Computed values

PtIn6Ga2O8 (space group Fm-3m) was studied in r2SCAN meta-GGA, where its average frequency weighted by the Pt partial VDOS equals 160 cm-1, its average frequency weighted by the In partial VDOS equals 150 cm-1, its average frequency weighted by the Ga partial VDOS equals 233 cm-1 and its average frequency weighted by the O partial VDOS equals 410 cm-1.
Zn2GeSiN4 (space group I-42m) was studied in r2SCAN meta-GGA, where its average frequency weighted by the Zn partial VDOS equals 198 cm-1, its average frequency weighted by the Ge partial VDOS equals 275 cm-1, its average frequency weighted by the Si partial VDOS equals 512 cm-1 and its average frequency weighted by the N partial VDOS equals 617 cm-1.